r²SCAN+U gives trilayer nickelate La4Ni3O8 a unit-cell volume of 415.8 Å³ and a number of formula units Z of 2.
vdW-DF2 predicts that cubic NbC has a unit-cell volume of 95.36 Å³ and a number of formula units Z of 4.
rVV10 gives IO2F (Cc, monoclinic) a volume of the conventional unit cell (16 atoms) of 254.5 Å³.
PBEsol predicts that Ba2Sr4N3H3 (C2/m, monoclinic) has a unit cell volume of 476.3 Å³ and a number of atoms in the cell of 24.